First-principles data

With HSE06, we obtain for Cs<sub>5</sub>TaO<sub>4</sub>Cl<sub>2</sub> (Amm2) a calculated least direct gap of 5.34 eV, a calculated band gap with spin-orbit coupling of 5.33 eV and a calculated least direct gap with spin-orbit coupling of 5.33 eV.

Calculations on HgBr<sub>2</sub> (Cmc2<sub>1</sub>) (at 3 GPa) with GW (G0W0@PBE) yield a calculated band gap of 2.4 eV. Measurements on HgBr2 (Cmc21) at ambient pressure find a band gap of 3.5 eV (end member of Hg(Br,I)2 series).

With r2SCAN+rVV10, we obtain for the α-CaF<sub>2</sub>(110)/tetragonal Ga<sub>2</sub>AsP(001) [zincblende (100)] interface, lattice match 4 a work of separation of 0.650 J/m², a shortest distance across of 1.97 Å and an interface dipole of -2.13 eV.

With GLLB-SC, we obtain for InS (Pnnm) (+1.5% uniaxial strain along [100]) (remark: doubtful) a hole mass (harmonic mean over directions) of 0.882 m_e.